DFT results

When SrWO4 (I41/a) is measured, the refractive index is 1.8696 (scheelite, at 546.1 nm, in the basal plane). According to BLYP, scheelite SrWO4 [I41/a] (remark: of the electrons alone, at long wavelengths) has an optical index n of 1.83 and a birefringence of 0.00587.
At the HSE06, of the electrons alone, at long wavelengths level, WTi5O13 [P-1, triclinic] shows an optical index n of 2.386 and a birefringence of 0.097.